## MgNi5Sn (space group P4/mmm, #123)
GGA-PBEsol results
unit cell volume: 92.27 Å³
number of formula units Z: 1

## TlCl (space group Fm-3m, #225)
rSCAN results
unit cell volume: 263.2 Å³
number of formula units Z: 4

## CdMgTe2 (space group P3m1)
revPBE results
unit cell volume: 147.1 Å³
number of formula units Z: 1

## NbMo2Se4Te2 (space group Cm)
rVV10 results
unit cell volume: 425.7 Å³
number of formula units Z: 2
volume per atom: 23.65 Å³